Simulation summary

We ran HSE06+BSE on ordered Hf0.5Zr0.5O2 (space group I-4m2) (under 10 GPa) and found that its ground-state direct-exciton binding energy is 0.572 eV, its energy of the first bright exciton is 5.209 eV and its refractive index n at 589 nm with electron-hole interaction is 2.140.

When BaSeF6 (space group C2) (keeping the BaSF6 lattice) is calculated with HSE06+BSE, the ground-state direct-exciton binding energy is 2.147 eV, the energy of the first bright exciton is 4.081 eV, the strong-absorption onset (α = 10 μm⁻¹) is 3.989 eV, the reflectivity at 589 nm is 7.565 % and the optical constant n at 589 nm is 1.759.

When MgY2O4 (space group Cmcm) is calculated with HSE06+BSE, the ground-state direct-exciton binding energy is 0.543 eV and the refractive index n at 589 nm with electron-hole interaction is 2.070.

When ZrSi5N8 (space group I-4) is calculated with G0W0+BSE, the ground-state direct-exciton binding energy is 0.431 eV and the refractive index n at 589 nm with electron-hole interaction is 2.367.

Experiment gives unstrained GeO2 (quartz, P3121) a refractive index of 1.735. We ran HSE06+BSE on alpha-cristobalite GeO2 (space group P41212) (+3.6% shear strain between [100] and [001]) and found that its ground-state direct-exciton binding energy is 0.968 eV and its refractive index n at 589 nm with electron-hole interaction is 1.733.

We ran HSE06+BSE on Mg6TiSe8 (space group Fm-3m) and found that its ground-state direct-exciton binding energy is 0.421 eV, its energy of the first bright exciton is 1.626 eV and its strong-absorption onset (α = 10 μm⁻¹) is 1.522 eV.

When YScSe2O6F2 (space group Pm) is calculated with HSE06+BSE, the ground-state direct-exciton binding energy is 1.226 eV, the energy of the first bright exciton is 4.000 eV and the refractive index n at 589 nm with electron-hole interaction is 1.913.

We ran HSE06+BSE on RbAlSe2O8 (space group P-3m1) (under 8 GPa) and found that its ground-state direct-exciton binding energy is 1.796 eV, its reflectivity at 589 nm is 6.914 % and its optical constant n at 589 nm is 1.714.